We ran r²SCAN+rVV10 with HSE06 band edges on a cubic La(100)/triclinic HfZrO₄(001) [baddeleyite (001)] Schottky contact (remark: this method failed a lab check: a barrier's change between two metals on one substrate) and found that its electron barrier height is 0.91 eV and its hole barrier height is 4.46 eV.